First-principles data

| Compound | Symmetry | Functional | net spin moment [μB per atom] |
|---|---|---|---|
| B$_2$CaCo$_2$ | Fddd | GGA-PBE | 0.00 |
| Lu$_2$NiPd | Pmma | GGA-PBEsol | 0.00 |
| Al$_2$B$_6$Sc | P6/mmm | GGA-PBEsol | 0.00 |
| ZrFe4Ga4Al4 | I4/mmm | r²SCAN | 0.53 |
| Ge$_2$Li$_3$MgPd$_2$ | P$\bar{4}$m2 | r²SCAN | 0.00 |
| SeTe$_2$Tl$_2$ | Pnma | r²SCAN | 0.00 |
| LiLuPd2 | I4/mmm | r²SCAN | 0.00 |
| H$_4$Li$_7$P | I4/mmm | GGA-PBEsol | 0.00 |